{"formula": "Sr2C2S", "sg": "P4/nmm", "xc": "DFT-r2SCAN", "magnetic moment [μB/formula unit]": 0.00}
{"formula": "monoclinic Ni3Pt5Fe2", "sg": "C2/m", "xc": "MVS", "remark": "another spin order may be lower", "magnetic moment [μB per formula unit]": 10.77}
{"formula": "monoclinic Ti2HfN4", "sg": "C2/m", "xc": "DFT-r2SCAN", "total magnetic moment [μB/formula unit]": 0.00}
{"formula": "Ag3ClF3", "sg": "P-1", "xc": "DFT-r2SCAN", "magnetic moment per formula unit [μB]": 0.00}